First-principles data

BaVAs2O8 [C2/m, No. 12]
functional: CHGNet 0.3.0 (machine-learned potential)
K0: 43 GPa

Sc2Ir3Si [P63/mmc, No. 194]
functional: r2SCAN
Sc 3d orbital occupancy per atom: 1.8
Sc 3d-band center vs. EF (occupied states): -2.56 eV
Ir 5d orbital occupancy per atom: 8.1
Ir 5d-band center vs. EF (occupied states): -3.24 eV
Si 3p orbital occupancy per atom: 2.9
Si 3p-band center vs. EF (occupied states): -4.75 eV